DFT results

| Crystal | Space group | Functional | Volume [Å³ per atom] |
|---|---|---|---|
| B1 S1 Ta2 | #194 | DFT (r2SCAN) | 14.0 |